DFT results

Formula, Symmetry, Functional, Result
hexagonal MgCo6P4, "P-6m2, No. 187", MACE-MPA-0 (machine-learned potential), volume of the unit cell 124.1 Å³; number of formula units Z 1
orthorhombic Lu2Pd5B4, "Fmmm, No. 69", DFT (PBEsol), volume of the unit cell 577.9 Å³; number of formula units Z 4
monoclinic LaIn2BiSe4, "P2/m, No. 10", DFT (PBEsol), volume of the unit cell 233.0 Å³; number of formula units Z 1
rhombohedral SbAlPAs, "R3m, No. 160", DFT (LDA), "volume of the unit cell (hexagonal axes, Z = 3) 312.5 Å³"